DFT results

Crystal; Symmetry; Theory; Result
MnTe2O5; Pbcn; r²SCAN+U; "one-dimensional r.m.s. amplitude of vibration of manganese atoms at 0 K 0.045 Å; one-dimensional r.m.s. amplitude of vibration of tellurium atoms at 0 K 0.036 Å; one-dimensional r.m.s. amplitude of vibration of oxygen atoms at 0 K 0.065 Å"
monoclinic TaLi₂O₃; C2/m; r2SCAN meta-GGA; "one-dimensional r.m.s. amplitude of vibration of lithium atoms at 0 K 0.096 Å; one-dimensional r.m.s. amplitude of vibration of tantalum atoms at 0 K 0.027 Å; one-dimensional r.m.s. amplitude of vibration of oxygen atoms at 0 K 0.054 Å"
tetragonal CaCs₂F₄; I4/mmm; r2SCAN meta-GGA; "one-dimensional r.m.s. amplitude of vibration of cesium atoms at 0 K 0.047 Å; one-dimensional r.m.s. amplitude of vibration of calcium atoms at 0 K 0.047 Å; one-dimensional r.m.s. amplitude of vibration of fluorine atoms at 0 K 0.077 Å"
cubic BiK₃O₃; I4̄3m; r2SCAN meta-GGA; "one-dimensional r.m.s. amplitude of vibration of potassium atoms at 0 K 0.061 Å; one-dimensional r.m.s. amplitude of vibration of bismuth atoms at 0 K 0.038 Å; one-dimensional r.m.s. amplitude of vibration of oxygen atoms at 0 K 0.067 Å"